Calculated properties

amorphous Y71Si29 oxide / r2SCAN+rVV10 (remark: a learned potential made the glass; this method failed its lab check; its conductivities tend to be low) / vibrational thermal conductivity at 600 K in the Allen–Feldman model 0.927 W/(m·K)
melt-quenched amorphous Si₀.₈₅Ba₀.₁₅O₀.₇N₀.₇₆ / r2SCAN+rVV10 (remark: a learned potential made the glass; this method failed its lab check; its conductivities tend to be low) / vibrational thermal conductivity at 600 K in the Allen–Feldman model 1.02 W/(m·K)